Formula, Symmetry, Functional, Incompressibility [GPa]
Y6SeS5, "C2/m, no. 12", r²SCAN, 94
LaYNi, "P21/m, no. 11", r²SCAN, 38
CoNi3Cu2, "P3m1, no. 156", PET-OMat-S (machine-learned potential), 180
Ba2Zn3AlSn4, "P-4m2, no. 115", r²SCAN, 50
B1 ScP, -, PET-OMAD-S (machine-learned potential), 99
Sc4TaN5, I4/m, r²SCAN, 242
Sr3LaRh8, "R3m, no. 160", r²SCAN, 125
A15 Mo3Si, Pm-3n, PBE+D3, 268